First-principles data

DFT (PBEsol) gives Lu$_\text{La}$ (site 1 of 3) in GaLa$_{5}$Ru$_{2}$ (Fmmm) (1 of 20 replaced) a lattice parameter a of 11.01 Å, a b lattice parameter of 11.02 Å, a c-axis length of 13.74 Å, a mean dopant–neighbour distance over the 4 closest atoms of 2.997 Å and a volumetric strain based on volume per atom of -0.422 %.

r2SCAN meta-GGA gives Ca$_{2}$GaSn$_{2}$ (P4/mbm) a spectral position of the reflectivity minimum of 460 nm and a R at the reflectance dip of 50 %.

rev-vdW-DF2 predicts that HfSe$_{2}$Te$_{2}$Zr (P$\bar{3}$m1) (2/2 superlattice) has a formation enthalpy of -1.10 eV per atom.

GFN1-xTB (tight binding) gives Ge$_{2}$Si$_{3}$Sn (I$\bar{4}$m2) a lowest ω$_{opt}$(Γ) (< 0 if imaginary) of 50.35 cm⁻¹.

r²SCAN+rVV10 gives MoSe$_{3}$TeW (P3m1) an E_above_hull of 26 meV per atom, a cohesive energy per atom of 4.72 eV per atom, a mass per unit volume of 8.18 g/cm^3 and a ΔH$_{f}$ (incl. SOC) of -0.532 eV per atom.

HSE06 hybrid DFT predicts that O$_{10}$Si$_{3}$SrY$_{2}$ (P$\bar{1}$) has a computed E$_{g}$ of 6.82 eV.

r²SCAN+rVV10 gives C$_{7}$H$_{7}$N$_{5}$ (P2$_{1}$/c) a ΔE(VB1–VB2) of 0.00 eV.

r²SCAN+rVV10 predicts that RbCaPuBr6 (P-31c) has a Pu local moment of 4.80 μ_B.

r²SCAN with HSE06's shift predicts that Al–Zr–Ta–O glass (20.4 at.% Al, 14.2 at.% Zr, 1.8 at.% Ta and 63.6 at.% O) (remark: a learned potential made the glass) has a computed Tauc band gap of 5.20 eV and a refractive index at 633 nm of 1.949.

r²SCAN+rVV10 with HSE06 band edges gives Te$_\text{Cd}$ in Cd$_{4}$MgTe$_{5}$ (R3m) (Wyckoff position 3a (0, 0, 0.4)) (remark: further charges may be stable) a charge-state transition level (1+/2+) referenced to the VBM of 0.13 eV, a charge-state transition level (1+/2+) under the CBM of 1.66 eV, a charge-state transition level (0/1+) referenced to the VBM of 0.44 eV, a charge-state transition level (0/1+) under the CBM of 1.35 eV, a charge-state transition level (2-/0) referenced to the VBM of 1.24 eV and a charge-state transition level (2-/0) under the CBM of 0.54 eV.

r2SCAN meta-GGA predicts that tetragonal FLaO (600 K) has a frequency below which phonons contribute 50% of κ$_{L}$ in 100 nm grains of 100 cm⁻¹ and a frequency below which phonons contribute 90% of κ$_{L}$ in 100 nm grains of 346 cm⁻¹.

DFT (PBEsol) gives NiRhPdGa (F-43m) (-1% biaxial strain in the (001) plane) a total magnetic moment per atom of 0.20 μB per atom.

r²SCAN+rVV10 predicts that Sc13Os3Br16 (Pnnm) has a net spin magnetic moment including spin–orbit interaction of 0.93 μB per formula unit.

r²SCAN+rVV10 gives Bi$_{2}$CoY$_{6}$ (Imm2) a total magnetic moment per atom of 0.42 μB per atom.

HSE06 hybrid DFT gives CN$_{2}$OSn$_{2}$ (Pccn) a computed minimum direct band gap of 2.35 eV, a computed energy gap including spin-orbit interaction of 1.99 eV and a computed SOC-corrected minimum direct gap of 2.34 eV.

r2SCAN meta-GGA predicts that MnNbPd$_{2}$ (P4/mmm) has an ε$_{2}$ at 0.5 eV excluding the intraband (Drude) term of 41, an ε$_{2}$ at 0.75 eV excluding the intraband (Drude) term of 27, an ε$_{2}$ at 1 eV excluding the intraband (Drude) term of 22, an ε$_{2}$ at 1.25 eV excluding the intraband (Drude) term of 21, an ε$_{2}$ at 1.5 eV excluding the intraband (Drude) term of 25 and an ε$_{2}$ at 2 eV excluding the intraband (Drude) term of 36.

r2SCAN meta-GGA gives La$_{2}$O$_{6}$W (P2$_{1}$2$_{1}$2$_{1}$) a C44 of 42.0 GPa, a C55 of 48.0 GPa and a C66 of 55.6 GPa.

r2SCAN meta-GGA gives intermetallic Ti2CrCu (P4/mmm) a B of 90.0 GPa.

Boltzmann equation in r²SCAN+rVV10 predicts that HfO$_{6}$Te$_{2}$ (P2$_{1}$/c) (temperature: 300) has an isotropically averaged lattice contribution to the thermal conductivity at room temperature (vdW-corrected r2SCAN) of 1.5 W m-1 K-1, a r2SCAN BTE phonon thermal conductivity κ$_{ph}$ in the direction of poorest heat conduction at room temperature of 1.13 W m-1 K-1, a κ$_{L}$ anisotropy (max/min) at room temperature from the r²SCAN phonon BTE of 1.57, an average phonon linewidth-to-frequency ratio at room temperature from the Boltzmann transport equation with r2SCAN of 3.60 % and a coherence fraction κ$_{C}$/(κ$_{P}$ + κ$_{C}$) at room temperature from r2SCAN BTE calculations of 19.00 %.

r²SCAN+rVV10 and r²SCAN gives SSe$_{2}$Zr (P2$_{1}$/m) an average ħω_LO of 28 meV.

r²SCAN+U+rVV10 gives Al$_{2}$CuO$_{12}$Se$_{4}$ (P2$_{1}$/c) a V/N of 13.0 Å^3/atom.

HSEsol predicts that B$_{2}$Cu$_{2}$SSe$_{3}$ (Pmn2$_{1}$) has a formation enthalpy of -0.29 eV per atom.

r²SCAN+rVV10 gives C$_{38}$H$_{30}$Ge$_{2}$O$_{2}$Pt (P$\bar{1}$) a V/N of 10.4 Å^3/atom.

r2SCAN meta-GGA predicts that O$_{8}$Pt$_{3}$Zn$_{2}$ (C2/m) has a first-neighbor distance r(Zn–O) of 1.94 Å and a first-neighbor distance r(Pt–O) of 1.99 Å.

r²SCAN with HSE06 band edges gives Br$_\text{S}$ in tetragonal PtS (remark: further charges may be stable) a charge-state transition level (0/1+) referenced to the VBM of 1.63 eV and a charge-state transition level (0/1+) under the CBM of 0.02 eV.

r²SCAN+rVV10 gives Cd$_{3}$Na (Fm$\bar{3}$m) a hyperbolic window width ΔE of 0.00 eV, a C* (CIE L*C*h) of 3, a L* of 95, a CIELAB red–green component of 0.00, a CIELAB b* of 3 and a minimum plasma energy over polarizations of 7.62 eV.

r²SCAN+rVV10 gives Bi7Te (P-3m1) a total magnetic moment per atom of 0.00 μB per atom.

r²SCAN+rVV10 gives NbSiTe (P4/nmm) a barycentre of the filled part of the Te 5p band referenced to the Fermi energy of -3.49 eV.

HSE06 hybrid DFT predicts that Ca3SnF2 (Cmcm) has a computed E$_{g}$ of 1.46 eV.

r²SCAN with spin–orbit coupling predicts that AlInSrTe$_{4}$ (P4/nbm) (remark: The undoped crystal's own electrons and holes change the coefficient by 10 μV/K or more up to 10¹⁸ per cm³ at 900 K, and the second set's often at heavier doping and lower temperature too. Those values hang on the gap, and on giving electrons and holes the same relaxation time. r2SCAN usually makes a gap too narrow. HSE06 gives these bands a gap of 1.27 eV) has an intrinsic a-axis thermopower at 600 K of -404 uV/K, an intrinsic a-axis thermopower at 900 K of -316 uV/K, a thermopower S (undoped, c direction, 600 K) of -601 uV/K and a thermopower S (undoped, c direction, 900 K) of -435 uV/K.

r2SCAN meta-GGA predicts that AgS$_{2}$SeSrY (Cmcm) has a V$_{zz}$ at the Ag nucleus of 4.79 ×10²¹ V/m², an Ag-site field-gradient asymmetry parameter of 0.37, a V$_{zz}$ at the Sr nucleus of 2.45 ×10²¹ V/m², a Sr-site field-gradient asymmetry parameter of 0.95, a magnitude of the Sr quadrupole coupling constant of 18.1 MHz and a position of the highest-frequency peak in the strontium NQR spectrum of 2.78 MHz.

r2SCAN meta-GGA gives Ge$_{6}$V$_{6}$Y (P6/mmm) a worst-axis resistivity scaling figure of merit ρ$_{0}$ × λ of 80.3 ×10⁻¹⁶ Ω m².